Simulation summary

CsNaRuBr₆ in C2; HSE06; theoretical band-gap energy: 1.78 eV
Sb₂TeI in R3̄m; r2SCAN+rVV10; E_f: -0.17 eV atom⁻¹
BaSrMgRh in R3m; r2SCAN+rVV10; reflectivity (450 nm): 51 %; reflectivity (550 nm): 48 %; reflectivity (633 nm): 48 %; reflectivity (650 nm): 50 %
stannite Cu2HgGeS4 in I-42m, Sb on Ge's site, in the growth that favours it most; r2SCAN with HSE06 band edges; E_form (EF at midgap): 1.03 eV
MgCdSn2O4 in Cmmm; PET-OMat-S (machine-learned potential); lowest zone-center optical phonon frequency (negative if imaginary): -236.8 cm-1
Ca₂Pd₃Sn in R3̄m; r2SCAN; bulk elastic modulus: 92 GPa
Li₂PuF₆ in P3̄1m; r2SCAN; theoretical band-gap energy: 1.41 eV
Sr₂V₀.₈₇₅Sn₀.₁₂₅O₄ in I4/mmm, random solid solution; r2SCAN+U; average vanadium–oxygen nearest-neighbour (NN) separation: 1.94 angstrom; average tin–oxygen nearest-neighbour (NN) separation: 2.03 angstrom
Cs₂HgI₂F₂ in I4/mmm; r2SCAN+rVV10; average electron effective mass: 0.46 m_0
La4Pt2In5 in P2/m; r2SCAN; hyperbolic spectral bandwidth Δ(ħω): 0.00 eV; mean ε2 over 800–2500 nm (interband only, no Drude term): 41
Sr2PdAmO6 in P21/c; HSE06; theoretical direct band gap: 1.84 eV
Ni₂GeO₄ in I4₁/amd, Bi substitutional on Ge (Bi_Ge), 1 in 4; SOGGA; total spin moment per cell: 15.01 Bohr magnetons; largest on-site spin moment: 1.496 Bohr magnetons
Tl2YNpO6 in Fm-3m; r2SCAN; average volume of thallium atoms by Bader partitioning: 24.9 Å^3; average volume of yttrium atoms by Bader partitioning: 12.5 Å^3; average volume of neptunium atoms by Bader partitioning: 12.9 Å^3; average volume of oxygen atoms by Bader partitioning: 13.9 Å^3
FrPbCl3 in P4/mbm; r2SCAN+rVV10; effective mass of holes in the a–b plane: 0.28 m_0; hole effective mass along c: 0.25 m_0
hexagonal Si₃N₄ (101̄0)/cubic PbSe (111); r2SCAN+rVV10; ideal work of separation: 1.54 J/m^2; minimum interfacial distance: 2.21 angstrom; interfacial dipole: 2.14 eV
Hf3Au2In3 in P-62m; r2SCAN; unscreened plasma energy of the conduction electrons: 3.28 eV; lowest bare plasma energy over all polarisations: 2.52 eV; lowest plasmon energy: 13.45 eV; plasmonic FOM (−Re ε/Im ε) at 633 nm: 0.26; solar-weighted absorptance of an optically thick sample: 41 %; light transmittance τv of a 10 nm layer: 25 %